Simulation summary

Q: What does r2SCAN give for NaSeO2Br (P21/m)?
A: The formation energy per atom is -1.09 eV/atom.

Task: estimate the rev-vdW-DF2 result for InSb3S3Te3 (Pm).
Answer: formation energy per atom -0.26 eV/atom

Q: What does r2SCAN+D3(BJ) give for C16H4F6P2Se2 (P-1)?
A: The formation energy per atom is -0.30 eV/atom.

Q: What does r2SCAN give for Ti6InBi (Amm2)?
A: The formation energy per atom is -0.18 eV/atom.

Task: estimate the r2SCAN result for BaNi2In5 (Immm).
Answer: formation energy per atom -0.37 eV/atom

Task: estimate the r2SCAN result for KRb3Na2Ir2Br12 (Cm) (remark: doubtful: it includes the strain energy of another functional's geometry).
Answer: formation energy per atom -1.44 eV/atom

Q: What does r2SCAN give for NbAuZn (I4mm)?
A: The formation energy per atom is -0.19 eV/atom.

Task: estimate the optB86b-vdW result for fluorite CdF2 (Fm-3m).
Answer: formation energy per atom -2.29 eV/atom
Measurements on CdF2 (Fm-3m) find a formation enthalpy of -164.9 kcal/mol, or -2.384 eV/atom (298 K).

Q: What does r2SCANh give for Ag7Zn16InB8O32 (I-42m)?
A: The formation energy per atom is -1.65 eV/atom.

Q: What does r2SCAN give for LiVFe2Si2 (P-3m1)?
A: The formation energy per atom is -0.24 eV/atom.

Q: What does PET-OMATPES (a learned potential that was trained on r2SCAN), at its own relaxed structure and not DFT's give for K2O2 (Cmce)?
A: The formation energy per atom is -1.22 eV/atom.
Measurements on it find a formation enthalpy of -494.1 kJ/mol, or -1.28 eV/atom (298.15 K).

Q: What does r2SCAN+rVV10 give for Hg2GeTe4 (Pmn21)?
A: The formation energy per atom is -0.11 eV/atom.